First-principles data

Formula & Symmetry & Method & Result \\
\hline
C1 N3 O2 Ti6 & C2/m, #12 & r²SCAN & electric field gradient (EFG) V_zz at carbon nuclei -0.22 ×10²¹ V/m²; EFG asymmetry parameter η at the C site 0.09; electric field gradient (EFG) V_zz at oxygen nuclei 0.16 ×10²¹ V/m²; EFG asymmetry parameter η at the O site 0.89; modulus of the oxygen nuclear quadrupole coupling e²Qq/h 0.097 MHz; highest-frequency O NQR line 0.026 MHz \\
langbeinite-type Rb₂Cd₂(SO₄)₃ & - & HSE & theoretical smallest direct gap 6.03 eV; theoretical SOC-corrected band gap 5.99 eV \\